First-principles data

r2SCAN+rVV10 predicts that Y2GeTe in R-3m has a 4d orbital population per Y atom (occupied states) of 2.0, a 4s orbital population per Ge atom (occupied states) of 1.4, a germanium 4s band centre (filled states only, Fermi level at zero) of -7.79 eV, a 4p orbital population per Ge atom (occupied states) of 3.3, a germanium 4p band centre (filled states only, Fermi level at zero) of -1.34 eV and a 5s orbital population per Te atom (occupied states) of 1.7. r2SCAN gives Pd₇InTe₂ in No. 139 a 5s orbital population per Te atom (occupied states) of 1.7, a tellurium 5s band centre (filled states only, Fermi level at zero) of -12.83 eV, a 5p orbital population per Te atom (occupied states) of 4.1 and a tellurium 5p band centre (filled states only, Fermi level at zero) of -4.81 eV. r2SCAN gives Tl₂UO₂(PO₄)₂ in No. 2 a 6s orbital population per Tl atom (occupied states) of 1.3, a DOS-weighted average of E − E_VBM over occupied Tl 6s states of -2.84 eV, a 6p orbital population per Tl atom (occupied states) of 0.6, a DOS-weighted average of E − E_VBM over occupied Tl 6p states of -3.77 eV, a 6d orbital population per U atom (occupied states) of 1.7 and a DOS-weighted average of E − E_VBM over occupied U 6d states of -3.64 eV. r2SCAN gives TiPd₂CuAu in No. 11 a 5d orbital population per Au atom (occupied states) of 9.6 and a gold 5d band centre (filled states only, Fermi level at zero) of -4.96 eV. r2SCAN gives Ir₃Sn₂Ge₂ in No. 12 a 4s orbital population per Ge atom (occupied states) of 1.5, a germanium 4s band centre (filled states only, Fermi level at zero) of -8.69 eV, a 4p orbital population per Ge atom (occupied states) of 2.6 and a germanium 4p band centre (filled states only, Fermi level at zero) of -3.67 eV. r2SCAN predicts that YScCo₂Ga in No. 44 has a 4d orbital population per Y atom (occupied states) of 2.3, an yttrium 4d band centre (filled states only, Fermi level at zero) of -2.24 eV, a 3d orbital population per Sc atom (occupied states) of 1.8, a scandium 3d band centre (filled states only, Fermi level at zero) of -1.74 eV, a 3d orbital population per Co atom (occupied states) of 7.9 and a cobalt 3d band centre (filled states only, Fermi level at zero) of -1.88 eV. r2SCAN gives MgGa₆Al₅ in No. 12 a 4s orbital population per Ga atom (occupied states) of 1.2, a gallium 4s band centre (filled states only, Fermi level at zero) of -5.59 eV, a 4p orbital population per Ga atom (occupied states) of 2.0, a gallium 4p band centre (filled states only, Fermi level at zero) of -4.37 eV, a 3p orbital population per Al atom (occupied states) of 2.0 and an aluminum 3p band centre (filled states only, Fermi level at zero) of -4.61 eV. r2SCAN predicts that Cr₄RhIr in No. 216 has a 3d orbital population per Cr atom (occupied states) of 5.2, a chromium 3d band centre (filled states only, Fermi level at zero) of -2.58 eV, a 4d orbital population per Rh atom (occupied states) of 8.2, a rhodium 4d band centre (filled states only, Fermi level at zero) of -3.31 eV, a 5d orbital population per Ir atom (occupied states) of 7.9 and an iridium 5d band centre (filled states only, Fermi level at zero) of -3.70 eV. r2SCAN gives Th3Tl5 in Cmcm a 6d orbital population per Th atom (occupied states) of 2.8, a thorium 6d band centre (filled states only, Fermi level at zero) of -2.10 eV, a 5f orbital population per Th atom (occupied states) of 0.4, a thorium 5f band centre (filled states only, Fermi level at zero) of -1.24 eV, a 6s orbital population per Tl atom (occupied states) of 1.3 and a thallium 6s band centre (filled states only, Fermi level at zero) of -6.71 eV. r2SCAN gives Tl₄Pa₃SbO₁₂ in No. 229 a 6s orbital population per Tl atom (occupied states) of 1.8, a DOS-weighted average of E − E_VBM over occupied Tl 6s states of -3.00 eV, a 6p orbital population per Tl atom (occupied states) of 0.5, a DOS-weighted average of E − E_VBM over occupied Tl 6p states of -2.97 eV, a 6d orbital population per Pa atom (occupied states) of 1.7 and a DOS-weighted average of E − E_VBM over occupied Pa 6d states of -4.20 eV. r2SCAN predicts that PdAg₂Zn₄ in No. 10 has a 4d orbital population per Pd atom (occupied states) of 9.6, a palladium 4d band centre (filled states only, Fermi level at zero) of -3.03 eV, a 4d orbital population per Ag atom (occupied states) of 9.9, a silver 4d band centre (filled states only, Fermi level at zero) of -5.10 eV, a 3d orbital population per Zn atom (occupied states) of 10 and a zinc 3d band centre (filled states only, Fermi level at zero) of -7.65 eV. r2SCAN predicts that PdAgAuAl in No. 99 has a 4d orbital population per Pd atom (occupied states) of 9.4, a palladium 4d band centre (filled states only, Fermi level at zero) of -3.49 eV, a 4d orbital population per Ag atom (occupied states) of 9.9, a silver 4d band centre (filled states only, Fermi level at zero) of -4.53 eV, a 5d orbital population per Au atom (occupied states) of 9.7 and a gold 5d band centre (filled states only, Fermi level at zero) of -5.28 eV.